Simulation summary

| crystal | space group | system | theory | remark | result |
|---|---|---|---|---|---|
| AgAl3As2Te2 | P-4m2 | Te vacancy | r²SCAN+rVV10 with HSE06 band edges | further charges may be stable | emission width at 300 K (electron capture at charge 0) 0.25 eV |
| HgMn2Te2 | I4/mmm | - | r²SCAN+rVV10 | - | bulk modulus 17 GPa |
| P3221 SiO2(10-11) on Cmcm InBr(010), fit 2 | - | - | r²SCAN+rVV10 | - | shortest distance across 2.10 Å |
| ZrVB4 | P6/mmm | with the lattice vectors of TaVB4 | HSEsol+SOC | - | theoretical band gap 0.00 eV |